DFT results

Within r2SCAN meta-GGA, SrAu6Ge4 (space group I-42m, tetragonal) is found to have a N(E_F) of 0.24 per eV per atom. Within r2SCAN meta-GGA, Sr2Ir3CuAs4 (space group P-4m2, tetragonal) is found to have a N(E_F) of 0.53 per eV per atom. Within r2SCAN meta-GGA, LuNbB4 (space group P6/mmm, hexagonal) is found to have a N(E_F) of 0.15 per eV per atom. AgAu7Ga2Sn2 (space group I4/mmm, tetragonal) was studied in r2SCAN meta-GGA, where its N(E_F) equals 0.31 per eV per atom. Within r2SCAN meta-GGA, CuAg3Zn4 (space group P4/mmm) is found to have a N(E_F) of 0.23 per eV per atom. Sr2Au2In3 (space group C2/m, monoclinic) was studied in r2SCAN meta-GGA, where its N(E_F) equals 0.52 per eV per atom. Within r2SCAN meta-GGA, Sc5ZrPt6 (space group Immm, orthorhombic) is found to have a N(E_F) of 0.67 per eV per atom. Within r2SCAN meta-GGA, Sc12HfIn3 (space group P4/mmm, tetragonal) is found to have a N(E_F) of 0.71 per eV per atom. Sr2PtAlO6 (space group P-1) was studied in r2SCAN meta-GGA, where its N(E_F) equals 0.49 per eV per atom. Within r2SCAN meta-GGA, Sr2IrZn7 (space group P-4m2, tetragonal) is found to have a N(E_F) of 0.50 per eV per atom. Zr5Te8 (space group C2/m, monoclinic) was studied in r²SCAN+rVV10, where its N(E_F) equals 0.44 per eV per atom. Within r2SCAN meta-GGA, Mo3N2 (space group R-3m, rhombohedral) is found to have a N(E_F) of 0.51 per eV per atom.